Ga₄CdON₄ (#186) was studied in r²SCAN, where its mass density equals 6.34 g/cm3, its formation energy with respect to competing phases equals 41 meV per atom and its atomisation energy per atom equals 4.16 eV atom⁻¹.
Within r2SCAN+rVV10, WTe₃O₁₂ (#148) is found to have a mass density of 6.84 g/cm3, a formation energy with respect to competing phases of 8 meV per atom and an atomisation energy per atom of 4.45 eV atom⁻¹.
Within r²SCAN, Be₂GeSiN₄ (#7) is found to have a mass density of 4.14 g/cm3, a formation energy with respect to competing phases of 3 meV per atom and an atomisation energy per atom of 5.49 eV atom⁻¹.
Cs3Bi4 (Immm) was studied in r2SCAN+rVV10, where its mass density equals 5.90 g/cm3, its atomisation energy per atom equals 2.22 eV atom⁻¹ and its electronic DOS g(E_F) equals 0.35 per eV per atom.
Within r2SCAN+rVV10, glassy Ga₀.₄₂Ge₀.₃W₀.₂In₀.₀₈O₁.₉₅ (remark: a learned potential made the glass) is found to have a ρ of 4.92 g/cm3.
Within a learned potential, amorphous Ge28Si15Se34.2Te22.8 is found to have a ρ of 4.338 g/cm3, a number density (ρ_N) of 32.394 atoms/nm³ and a ⟨r⟩ of 2.877.
NiAu7 (I4/mmm) was studied in PBEsol, where its mass density equals 18.35 g/cm3, its mean nearest-neighbour (NN) spacing equals 2.818 angstrom, its a-axis lattice constant equals 5.635 angstrom, its c lattice constant equals 8.193 angstrom and its average of the 12 shortest interatomic distances from the Ni site equals 2.844 angstrom.
MoSmO₄Cl (#12) was studied in r²SCAN, where its mass density equals 4.53 g/cm3 and its formation energy with respect to competing phases equals -24 meV per atom.
CaLa2ZrSe6 (P21/c) was studied in r2SCAN+rVV10, where its mass density equals 5.41 g/cm3, its formation energy with respect to competing phases equals 59 meV per atom and its atomisation energy per atom equals 5.38 eV atom⁻¹.
AgAuInSb (P3m1) was studied in r²SCAN, where its mass density equals 9.73 g/cm3, its formation energy with respect to competing phases equals 65 meV per atom, its atomisation energy per atom equals 2.91 eV atom⁻¹ and its electronic DOS g(E_F) equals 0.32 per eV per atom.
Within r²SCAN, Zn₆Au₂Pt (#69) is found to have a mass density of 12.2 g/cm3.
Within r2SCAN+rVV10, CeNi3Zn2 (P6/mmm) is found to have a mass density of 8.45 g/cm3, a formation energy with respect to competing phases of 38 meV per atom and an atomisation energy per atom of 4.05 eV atom⁻¹.
9R-carborundum was studied in r²SCAN, where its mass density equals 3.22 g/cm3, its formation energy with respect to competing phases equals -298 meV per atom and its atomisation energy per atom equals 6.44 eV atom⁻¹. Experimentally, SiC (phase not stated) has a density of 3.17 g/cm³ (298 K, synthetic) and a cohesive energy of 1230 kJ/mol (298 K, enthalpy of atomization at 25 C).
Within r2SCAN+rVV10, ZrHfS₂Se₂ (#6) is found to have a mass density of 5.669 g/cm3 and a mean nearest-neighbour (NN) spacing of 2.587 angstrom.
Within r2SCAN+rVV10, TaC₂O₆ (#1) is found to have a mass density of 4.30 g/cm3, a formation energy with respect to competing phases of 79 meV per atom and an atomisation energy per atom of 6.49 eV atom⁻¹.
Within r²SCAN, Rh₂NiTi (#123) is found to have a mass density of 9.87 g/cm3, a formation energy with respect to competing phases of 3 meV per atom, an atomisation energy per atom of 5.67 eV atom⁻¹ and an electronic DOS g(E_F) of 0.79 per eV per atom.
MgTi4Fe3Co2 (R-3m) (no spin) was studied in r²SCAN, where its mass density equals 6.54 g/cm3, its atomisation energy per atom equals 4.56 eV atom⁻¹ and its electronic DOS g(E_F) equals 0.28 per eV per atom.
Within r²SCAN, SrCuSb2O5 (P1) is found to have a mass density of 5.34 g/cm3, a formation energy with respect to competing phases of 200 meV per atom and an atomisation energy per atom of 4.40 eV atom⁻¹.
Within r²SCAN, CuBaSi (#198) is found to have a mass density of 5.25 g/cm3, a formation energy with respect to competing phases of 21 meV per atom, an atomisation energy per atom of 3.89 eV atom⁻¹ and an electronic DOS g(E_F) of 0.45 per eV per atom.
Within r²SCAN, CdKSb (#194) is found to have a mass density of 4.377 g/cm3, a mean nearest-neighbour (NN) spacing of 3.122 angstrom, an a-axis lattice constant of 4.830 angstrom and an average of the 3 shortest interatomic distances from the Cd site of 2.789 angstrom.
Within r2SCAN+rVV10, silicon monoselenide (SiSe) (#62) is found to have a mass density of 4.06 g/cm3 and an atomisation energy per atom of 3.73 eV atom⁻¹.
Within r2SCAN+rVV10, amorphous B61Al39 oxide (remark: a learned potential made the glass) is found to have a ρ of 2.362 g/cm3, an elastic modulus (E) of 60.815 GPa, a mean cationic coordination number ⟨CN⟩ of 3.671, an average bond length d_avg of 1.588 angstrom and an energy of formation ΔE_f of -2.766 eV atom⁻¹.
PtScP (#216) was studied in r²SCAN, where its mass density equals 8.31 g/cm3, its formation energy with respect to competing phases equals 118 meV per atom and its atomisation energy per atom equals 5.60 eV atom⁻¹.
Within r2SCAN+rVV10, glassy Sn₀.₅₈Ge₀.₂₈In₀.₁₄O₁.₉₃ (remark: a learned potential made the glass) is found to have a ρ of 6.00 g/cm3.